Formula & Symmetry & Theory & Result \\
\hline
Mg3N3Y & R-3m, no. 166 & DFT (r2SCAN) & density 3.68 g/cm³; energy above competing phases 49 meV/atom; cohesive energy 4.54 eV/atom \\
CuGeMg & P4/nmm, no. 129 & DFT (r2SCAN) & phonon-limited resistivity at 300 K along the best direction in r2SCAN 7.67 μΩ cm; ratio of the highest to the lowest resistivity by direction in r2SCAN 1.77; phonon-limited resistivity at 77 K by Ziman's formula in r2SCAN 1.36 μΩ cm; rise of the phonon-limited resistivity with temperature at 300 K in r2SCAN 0.36 % per K; Drude lifetime of the electrons at 300 K in r2SCAN 15.2 fs; plasma energy in r2SCAN 6.00 eV \\
L12 Ga3Lu & - & DFT (r2SCAN) & density 8.84 g/cm³; energy above competing phases -25 meV/atom; cohesive energy 3.71 eV/atom; states at Fermi level 0.41 per eV per atom \\
BaCd2Zn2 & I4/mmm, no. 139 & DFT-PBEsol & phonon-limited resistivity at 300 K along the best direction 29.16 μΩ cm; ratio of the highest to the lowest resistivity by direction 1.14; resistivity at 300 K of a square wire 8 nm wide 41.7 μΩ cm \\
L12 Rh3Ta & - & PET-OMAD-S (machine-learned potential) & bulk modulus 268 GPa \\
GaOs3U2 & P6_3/mmc, no. 194 & DFT (r2SCAN) & density 17.74 g/cm³; energy above competing phases 23 meV/atom; cohesive energy 6.60 eV/atom; states at Fermi level 1.12 per eV per atom \\
F6MoRu & Fm-3m, no. 225 & r²SCAN+U & net magnetic moment 0.0 μB/atom \\
AlAs2Na3 & Ibam, no. 72 & r²SCAN+rVV10 & largest stress-optic coefficient 29.94 per TPa; largest acousto-optic figure of merit for longitudinal sound 15.36 10⁻¹⁵ s³/kg; largest Brillouin figure n⁷p²/ρv 143 10⁻⁹ m² s/kg \\